DFT results

[r2SCAN meta-GGA] LaHo3S6 (P21/m) (remark: 4f moments left out): net moment = 0.00 μB/atom
[r2SCAN meta-GGA] La3AgSiSe7 (P63), self-trapped hole (remark: no self-trapped carrier was found): trapping energy = 0.00 eV
[r2SCAN meta-GGA] La3Ir4Si4 (Immm): permittivity at 633 nm (ε1) = 3.5, permittivity at 633 nm (ε2) = 15
[r²SCAN+rVV10] hexagonal Ti5Si3 (10-10)/cubic InP (110) interface (remark: this method failed a lab check: work of separation): work of separation = 2.79 J/m²
[r2SCAN meta-GGA] Ba2IrInO6 (C2/m) (remark: doubtful: it includes the strain energy of another functional's geometry): energy of formation = -2.08 eV/atom
[r2SCAN meta-GGA] YMg5Pd2 (Immm): field gradient Vzz (Y) = 9.48 ×10²¹ V/m², field gradient's asymmetry (Y) = 0.06, field gradient Vzz (Pd) = -2.58 ×10²¹ V/m², field gradient's asymmetry (Pd) = 0.04, quadrupole coupling size (Pd) = 41.1 MHz, highest NQR line (Pd) = 12.3 MHz
[r²SCAN+rVV10] BaSrAuN (Cmcm): nearest neighbours (Sr–N) = 2.58 Å, nearest neighbours (Ba–N) = 2.69 Å, nearest neighbours (Au–Au) = 3.14 Å
[r2SCAN meta-GGA] Y4Fe4Ga (C2/m): mean Bader basin volume (Y) = 17.8 Å³, mean Bader basin volume (Fe) = 23.0 Å³, mean Bader basin volume (Ga) = 23.3 Å³